DFT results

Compound, Symmetry, Theory, Result
GaAl₂N₃, No. 44, PET-OMat-S (machine-learned potential), cell volume (Z = 2) 132.1 Å³; volume per atom 11.01 Å³
Pb3S2Se, Cmcm, DFT-r2SCAN, volume of the conventional unit cell (Z = 4) 663.7 Å³; volume per atom 27.65 Å³